- CoGa11Se30 (P1): r2SCAN+rVV10 unit cell volume (42 atoms) 1047 Å³
- Al2NiRu4Ta (R-3m): SevenNet-l3i5 (machine-learned potential) unit cell volume (hexagonal axes, 24 atoms) 336.1 Å³
- GaO3Sc (R3c): PET-OMAD-S (machine-learned potential) unit cell volume (hexagonal axes) 317.7 Å³, number of formula units Z 6
- Al5Fe4Ir (P4/mmm): r²SCAN (remark: doubtful: it relaxed to a cell whose proportions differ from the given one's by over 8%) unit cell volume 125.5 Å³, number of formula units Z 1, volume per atom 12.55 Å³
- Pb3S2Se4Sn3 (P-3m1): GGA-PBEsol unit cell volume 316.8 Å³, number of formula units Z 1, volume per atom 26.40 Å³
- Cu4Ga4Ti3 (Immm): r²SCAN unit cell volume 318.3 Å³, number of atoms in the cell 22, volume per atom 14.47 Å³
- FeCrN2 (I-42d): r²SCAN unit cell volume 173.1 Å³, number of atoms in the cell 16, volume per atom 10.82 Å³
- Ba2OSnSr (P4/mmm): LAK unit cell volume (Z = 1) 161.1 Å³, volume per atom 32.22 Å³
- CuPtS2Sb (Cmc2_1): HSE06+D3 unit cell volume (Z = 4) 365.0 Å³
- CdPb2SSe2 (I4mm): HSE unit cell volume 319.1 Å³, number of atoms in the cell 12, volume per atom 26.59 Å³
- Cs2O4RbRu (C2): r²SCAN unit cell volume 367.5 Å³, number of formula units Z 2, volume per atom 22.97 Å³
- K2ThF6 (P-31m): PBE0 unit cell volume 187.7 Å³, number of atoms in the cell 9